DFT results

With band alignment (HSE06, as a correction to r2SCAN+rVV10), we obtain for the (0001) surface of AlTe (P63/mmc) (against: TiO2) a HSE06 electron injection barrier from rutile TiO2 at the most stable facet of 1.22 eV, a HSE06 hole injection barrier from rutile TiO2 of -3.48 eV and a lower of the electron and hole barriers from rutile TiO2 at the HSE06 level of -3.48 eV.